1. PtCuO4 in I41md: PBEsol+DMFT electronic heat capacity coefficient γ 11.676 mJ/(mol K²)